{"compound": "H-Si(NH)-O-Si-Cl dimer structure at +0.5% strain", "method": "GGA-PBE", "strain and steric energy penalty [eV per dimer]": 0.94, "ionization energy (IE) [eV]": 5.12}
{"compound": "Sr₂ScAsO₆", "space_group": "Fm3̄m", "method": "r²SCAN", "optical permittivity ε_opt": 4.03, "lowest optical phonon frequency ω_opt(Γ) [cm-1]": 15, "top of the phonon spectrum at Γ with the LO–TO correction applied [cm-1]": 813, "mean polar phonon frequency [cm-1]": 193}
{"compound": "CuReO4", "space_group": "I-4", "experimental value": "CuReO4 (phase not stated): density 5.7 g/cm³", "method": "r²SCAN", "density [g/cc]": 3.86, "decomposition energy (negative if stable) [meV/atom]": 37, "cohesive energy per atom [eV/atom]": 5.20}
{"compound": "MgScGe2", "space_group": "Amm2", "system": "-1.6% biaxial strain in the (001) plane", "method": "GGA-PBEsol", "density of states N(E) averaged over approximately E_F ± 0.2 eV [states/eV per atom]": 0.440, "⟨v_F⟩ [10⁵ m/s]": 4.583, "E_strained − E_unstrained [meV/atom]": 5.972, "mean biaxial stress (tension positive) [GPa]": -3.182}